First-principles data

Calculations on PuI2Cl in Immm with r²SCAN+rVV10 yield a layer exfoliation energy of 11.3 meV Å⁻², an E_exf of 69 meV per atom and an IE (monolayer) of 5.98 eV.
With DFT-r2SCAN, we obtain for Ti₃SiO in Cmcm a shear modulus of 101 GPa and a tensile modulus of 256 GPa.